{"formula": "CsIClF", "sg": "R3m, no. 160", "xc": "r²SCAN+rVV10", "E_hull [meV atom⁻¹]": 51, "cohesive energy per atom [eV per atom]": 2.78, "density ρ [g/cm3]": 4.21, "E_form (SOC) [eV per atom]": -1.677}
{"formula": "C17H15NO5", "sg": "P-1, no. 2", "xc": "r²SCAN+rVV10", "E_hull [meV atom⁻¹]": 330, "cohesive energy per atom [eV per atom]": 5.02, "density ρ [g/cm3]": 1.49}
{"formula": "K2NaCo(CN)6", "sg": "P21/c", "xc": "r2SCAN", "E_hull [meV atom⁻¹]": 61, "cohesive energy per atom [eV per atom]": 5.34, "density ρ [g/cm3]": 1.95}
{"formula": "AmI3O9", "sg": "P2_1/c, no. 14", "xc": "r2SCAN", "E_hull [meV atom⁻¹]": 0.0, "cohesive energy per atom [eV per atom]": 3.37, "density ρ [g/cm3]": 6.38, "E_form (SOC) [eV per atom]": -0.930}
{"formula": "Ba3MoO6", "sg": "C2/m", "xc": "r2SCAN", "E_hull [meV atom⁻¹]": 26, "cohesive energy per atom [eV per atom]": 5.66, "density ρ [g/cm3]": 5.95}
{"formula": "RbNp2Br11", "sg": "Ibam", "xc": "r²SCAN+U", "E_hull [meV atom⁻¹]": 121, "density ρ [g/cm3]": 3.89}
{"formula": "NaEuTi2O6", "sg": "Pmn21", "xc": "r2SCAN", "E_hull [meV atom⁻¹]": 25, "cohesive energy per atom [eV per atom]": 6.11, "density ρ [g/cm3]": 5.45}
{"formula": "Ta8O13(SO4)8", "sg": "R-3, no. 148", "xc": "r2SCAN", "E_hull [meV atom⁻¹]": 0.0, "cohesive energy per atom [eV per atom]": 5.62, "density ρ [g/cm3]": 4.89, "E_form (SOC) [eV per atom]": -2.088}
{"formula": "ordered BaI0.5Cl1.5", "sg": "P-4m2, no. 115", "xc": "r²SCAN+rVV10", "E_hull [meV atom⁻¹]": 106, "cohesive energy per atom [eV per atom]": 4.36, "density ρ [g/cm3]": 3.90, "E_form (SOC) [eV per atom]": -2.713}
{"formula": "CsPu2Cl7", "sg": "Cmmm, no. 65", "xc": "r²SCAN+rVV10", "E_hull [meV atom⁻¹]": 31, "cohesive energy per atom [eV per atom]": 4.20, "density ρ [g/cm3]": 4.42, "E_form (SOC) [eV per atom]": -2.443, "lab value": "CsPu2Cl7 (phase not stated): formation enthalpy = -2399.4 kJ/mol (single crystal, 298.15 K, derived from reaction data)"}
{"formula": "α-cristobalite GeO2", "sg": "P4_12_12, no. 92", "xc": "r2SCAN", "E_hull [meV atom⁻¹]": 72, "cohesive energy per atom [eV per atom]": 4.93, "density ρ [g/cm3]": 3.94, "lab value": "GeO2 (tetragonal, P42/mnm): cohesive energy = 4.9919 eV per atom (0 K); GeO2 (α): density = 6.239 g/cm³"}
{"formula": "CoSO4·H2O", "sg": "C2/c", "xc": "r²SCAN+U", "E_hull [meV atom⁻¹]": 0.0, "density ρ [g/cm3]": 3.24, "lab value": "density = 3.13 g/cm³"}
{"formula": "PbIn2S4", "sg": "Pnma, no. 62", "xc": "r2SCAN", "E_hull [meV atom⁻¹]": 0.0, "cohesive energy per atom [eV per atom]": 3.52, "density ρ [g/cm3]": 5.93, "E_form (SOC) [eV per atom]": -0.708, "lab value": "PbIn2S4 (monoclinic): density = 5.5 g/cm³"}
{"formula": "KPuO(AsO4)", "sg": "C2/c, no. 15", "xc": "r2SCAN", "E_hull [meV atom⁻¹]": 10, "cohesive energy per atom [eV per atom]": 5.02, "density ρ [g/cm3]": 5.60, "E_form (SOC) [eV per atom]": -2.391}
{"formula": "KLi2MoF6", "sg": "C2, no. 5", "xc": "r²SCAN+U", "E_hull [meV atom⁻¹]": 32, "density ρ [g/cm3]": 2.95}
{"formula": "Mg4Te3Se", "sg": "P-4m2", "xc": "r²SCAN+rVV10", "E_hull [meV atom⁻¹]": 19, "cohesive energy per atom [eV per atom]": 3.31, "density ρ [g/cm3]": 3.70, "E_form (SOC) [eV per atom]": -1.114}
{"formula": "K2CaPaS4", "sg": "P2/m, no. 10", "xc": "r²SCAN+rVV10", "E_hull [meV atom⁻¹]": 4, "cohesive energy per atom [eV per atom]": 4.87, "density ρ [g/cm3]": 3.73, "E_form (SOC) [eV per atom]": -1.969}
{"formula": "Li3Ba2USe6", "sg": "C2/m", "xc": "r²SCAN+rVV10", "E_hull [meV atom⁻¹]": 57, "cohesive energy per atom [eV per atom]": 4.33, "density ρ [g/cm3]": 5.06, "E_form (SOC) [eV per atom]": -1.715}
{"formula": "Cu2Ga2Te3S", "sg": "C2, no. 5", "xc": "r²SCAN+rVV10", "E_hull [meV atom⁻¹]": 29, "cohesive energy per atom [eV per atom]": 3.50, "density ρ [g/cm3]": 5.76, "E_form (SOC) [eV per atom]": -0.383}
{"formula": "NiMn2SnO6", "sg": "P1", "xc": "r²SCAN+U", "E_hull [meV atom⁻¹]": 69, "density ρ [g/cm3]": 5.93, "E_form (SOC) [eV per atom]": -1.784}
{"formula": "seligmannite PbCuAsS3", "xc": "r2SCAN", "E_hull [meV atom⁻¹]": 7, "cohesive energy per atom [eV per atom]": 3.48, "density ρ [g/cm3]": 5.28, "E_form (SOC) [eV per atom]": -0.362, "lab value": "density = 5.54 g/cm³ (seligmannite, calculated from X-ray cell)"}
{"formula": "Cd2GeSe4", "sg": "I-4, no. 82", "xc": "r²SCAN+rVV10", "E_hull [meV atom⁻¹]": 0.0, "cohesive energy per atom [eV per atom]": 3.06, "density ρ [g/cm3]": 5.51}
{"formula": "Cu2HgSiSe2S2", "sg": "Fmm2", "xc": "r2SCAN", "E_hull [meV atom⁻¹]": 23, "cohesive energy per atom [eV per atom]": 3.40, "density ρ [g/cm3]": 5.76, "E_form (SOC) [eV per atom]": -0.420}
{"formula": "TlPbPuBr6", "sg": "P-31c, no. 163", "xc": "r²SCAN+rVV10", "E_hull [meV atom⁻¹]": 56, "cohesive energy per atom [eV per atom]": 3.39, "density ρ [g/cm3]": 5.54, "E_form (SOC) [eV per atom]": -1.323}